BaRh2SnSb [P4/nmm], 121Sb Mössbauer spectrum; r2SCAN; isomer shift (IS) at the Sb site relative to InSb: 1.42 mm/s; Sb Mössbauer quadrupole coupling constant e²qQ: 1.10 mm/s; principal EFG component Vzz at the Sb site: -2.52 ×10²¹ V/m²; Sb-site field-gradient asymmetry parameter: 0.00
Bi3SbS6 [No. 11], 121Sb Mössbauer resonance; r²SCAN+rVV10; isomer shift (IS) at the Sb site relative to InSb: -6.28 mm/s; Sb Mössbauer quadrupole coupling constant e²qQ: 7.83 mm/s; principal EFG component Vzz at the Sb site: -17.9 ×10²¹ V/m²; Sb-site field-gradient asymmetry parameter: 0.19
Rb4Ce3SbSe8 [No. 166], 121Sb Mössbauer resonance; r²SCAN+rVV10; isomer shift (IS) at the Sb site relative to InSb: -8.09 mm/s; Sb Mössbauer quadrupole coupling constant e²qQ: 1.42 mm/s; principal EFG component Vzz at the Sb site: -3.23 ×10²¹ V/m²; Sb-site field-gradient asymmetry parameter: 0.00
Ba2Pt4Bi3Sb [No. 115], 121Sb Mössbauer resonance; r²SCAN+rVV10; isomer shift (IS) at the Sb site relative to InSb: -0.12 mm/s; Sb Mössbauer quadrupole coupling constant e²qQ: 5.42 mm/s; principal EFG component Vzz at the Sb site: -12.4 ×10²¹ V/m²; Sb-site field-gradient asymmetry parameter: 0.00
CaYbSbI [R3m], 121Sb Mössbauer spectrum; r²SCAN+rVV10; isomer shift (IS) at the Sb site relative to InSb: 1.72 mm/s; Sb Mössbauer quadrupole coupling constant e²qQ: -2.14 mm/s; principal EFG component Vzz at the Sb site: 4.87 ×10²¹ V/m²; Sb-site field-gradient asymmetry parameter: 0.00
Ti2VSbN [No. 63], 121Sb Mössbauer resonance; r2SCAN; isomer shift (IS) at the Sb site relative to InSb: 1.57 mm/s; Sb Mössbauer quadrupole coupling constant e²qQ: -9.67 mm/s; principal EFG component Vzz at the Sb site: 22.1 ×10²¹ V/m²; Sb-site field-gradient asymmetry parameter: 0.33
SrRh6Sb3As [P-6m2], 121Sb Mössbauer spectrum; r2SCAN; isomer shift (IS) at the Sb site relative to InSb: 1.71 mm/s; Sb Mössbauer quadrupole coupling constant e²qQ: -4.89 mm/s; principal EFG component Vzz at the Sb site: 11.1 ×10²¹ V/m²; Sb-site field-gradient asymmetry parameter: 0.83
Fe2MnSb [Fm-3m], 121Sb Mössbauer spectrum; r2SCAN; isomer shift (IS) at the Sb site relative to InSb: 3.69 mm/s; Sb Mössbauer quadrupole coupling constant e²qQ: -0.95 mm/s; principal EFG component Vzz at the Sb site: 2.16 ×10²¹ V/m²; Sb-site field-gradient asymmetry parameter: 0.00
Ti6AuSb2 [No. 189], 121Sb Mössbauer resonance; r2SCAN; isomer shift (IS) at the Sb site relative to InSb: 2.18 mm/s; Sb Mössbauer quadrupole coupling constant e²qQ: -3.08 mm/s; principal EFG component Vzz at the Sb site: 7.03 ×10²¹ V/m²; Sb-site field-gradient asymmetry parameter: 0.00
Y5Ga2Sb [No. 140], 121Sb Mössbauer resonance; r2SCAN; isomer shift (IS) at the Sb site relative to InSb: 1.69 mm/s; Sb Mössbauer quadrupole coupling constant e²qQ: 2.45 mm/s; principal EFG component Vzz at the Sb site: -5.60 ×10²¹ V/m²; Sb-site field-gradient asymmetry parameter: 0.00
Ag4SbS4 [No. 63], 121Sb Mössbauer resonance; r2SCAN; isomer shift (IS) at the Sb site relative to InSb: -3.24 mm/s; Sb Mössbauer quadrupole coupling constant e²qQ: 2.44 mm/s; principal EFG component Vzz at the Sb site: -5.56 ×10²¹ V/m²; Sb-site field-gradient asymmetry parameter: 0.86